Calculated properties

* orthorhombic LiNdP4N8 (Pnma, No. 62): r2SCAN meta-GGA rms vibrational amplitude of lithium along a single axis at T = 0 K 0.078 angstrom, rms vibrational amplitude of neodymium along a single axis at T = 0 K 0.033 angstrom, rms vibrational amplitude of phosphorus along a single axis at T = 0 K 0.036 angstrom, rms vibrational amplitude of nitrogen along a single axis at T = 0 K 0.051 angstrom
* hexagonal niobium diboride: r2SCAN meta-GGA rms vibrational amplitude of niobium along a single axis at T = 0 K 0.031 angstrom, rms vibrational amplitude of boron along a single axis at T = 0 K 0.052 angstrom
* trigonal AgZnAlF6 (P-31c, No. 163): r2SCAN meta-GGA rms vibrational amplitude of silver along a single axis at T = 0 K 0.047 angstrom, rms vibrational amplitude of zinc along a single axis at T = 0 K 0.047 angstrom, rms vibrational amplitude of aluminum along a single axis at T = 0 K 0.049 angstrom, rms vibrational amplitude of fluorine along a single axis at T = 0 K 0.065 angstrom
* rhombohedral RbYO2 (R-3m, No. 166): r2SCAN meta-GGA rms vibrational amplitude of rubidium along a single axis at T = 0 K 0.047 angstrom, rms vibrational amplitude of yttrium along a single axis at T = 0 K 0.035 angstrom, rms vibrational amplitude of oxygen along a single axis at T = 0 K 0.058 angstrom
* CaGeO3 (I41/a): r2SCAN meta-GGA rms vibrational amplitude of calcium along a single axis at T = 0 K 0.046 angstrom, rms vibrational amplitude of germanium along a single axis at T = 0 K 0.034 angstrom, rms vibrational amplitude of oxygen along a single axis at T = 0 K 0.054 angstrom
* monoclinic AlRuO4 (P21/c, No. 14): r2SCAN meta-GGA rms vibrational amplitude of aluminum along a single axis at T = 0 K 0.044 angstrom, rms vibrational amplitude of ruthenium along a single axis at T = 0 K 0.028 angstrom, rms vibrational amplitude of oxygen along a single axis at T = 0 K 0.050 angstrom
* cubic Co2GeS4 (Fd-3m, No. 227): r2SCAN meta-GGA rms vibrational amplitude of cobalt along a single axis at T = 0 K 0.041 angstrom, rms vibrational amplitude of germanium along a single axis at T = 0 K 0.041 angstrom, rms vibrational amplitude of sulfur along a single axis at T = 0 K 0.050 angstrom
* monoclinic Mg2Se3O8 (C2/c, No. 15): r2SCAN meta-GGA rms vibrational amplitude of magnesium along a single axis at T = 0 K 0.053 angstrom, rms vibrational amplitude of selenium along a single axis at T = 0 K 0.041 angstrom, rms vibrational amplitude of oxygen along a single axis at T = 0 K 0.060 angstrom
* Sr2ScAlO5 (Ima2): r2SCAN meta-GGA rms vibrational amplitude of strontium along a single axis at T = 0 K 0.041 angstrom, rms vibrational amplitude of scandium along a single axis at T = 0 K 0.040 angstrom, rms vibrational amplitude of aluminum along a single axis at T = 0 K 0.042 angstrom, rms vibrational amplitude of oxygen along a single axis at T = 0 K 0.060 angstrom
* triclinic RuP3 (P-1, No. 2): r2SCAN meta-GGA rms vibrational amplitude of ruthenium along a single axis at T = 0 K 0.029 angstrom, rms vibrational amplitude of phosphorus along a single axis at T = 0 K 0.042 angstrom
* rhombohedral LiDyS2 (R-3m, No. 166): r2SCAN meta-GGA rms vibrational amplitude of lithium along a single axis at T = 0 K 0.117 angstrom, rms vibrational amplitude of dysprosium along a single axis at T = 0 K 0.035 angstrom, rms vibrational amplitude of sulfur along a single axis at T = 0 K 0.051 angstrom
* monoclinic CsSO3F (cesium fluorosulfate) (P21/c, No. 14): r2SCAN meta-GGA rms vibrational amplitude of cesium along a single axis at T = 0 K 0.051 angstrom, rms vibrational amplitude of sulfur along a single axis at T = 0 K 0.056 angstrom, rms vibrational amplitude of oxygen along a single axis at T = 0 K 0.084 angstrom, rms vibrational amplitude of fluorine along a single axis at T = 0 K 0.089 angstrom
* cubic perovskite cesium cadmium chloride: r²SCAN+rVV10 rms vibrational amplitude of cesium along a single axis at T = 0 K 0.051 angstrom, rms vibrational amplitude of cadmium along a single axis at T = 0 K 0.041 angstrom, rms vibrational amplitude of chlorine along a single axis at T = 0 K 0.068 angstrom
* orthorhombic Sr3GaP3 (Cmce, No. 64): r²SCAN+rVV10 rms vibrational amplitude of strontium along a single axis at T = 0 K 0.044 angstrom, rms vibrational amplitude of gallium along a single axis at T = 0 K 0.042 angstrom, rms vibrational amplitude of phosphorus along a single axis at T = 0 K 0.054 angstrom
* Rb2Ni2TeO6 (C2/m): r²SCAN+U rms vibrational amplitude of rubidium along a single axis at T = 0 K 0.049 angstrom, rms vibrational amplitude of nickel along a single axis at T = 0 K 0.040 angstrom, rms vibrational amplitude of tellurium along a single axis at T = 0 K 0.029 angstrom, rms vibrational amplitude of oxygen along a single axis at T = 0 K 0.054 angstrom
* C12A7 electride (Ca6Al7O16): r2SCAN meta-GGA rms vibrational amplitude of calcium along a single axis at T = 0 K 0.048 angstrom, rms vibrational amplitude of aluminum along a single axis at T = 0 K 0.043 angstrom, rms vibrational amplitude of oxygen along a single axis at T = 0 K 0.058 angstrom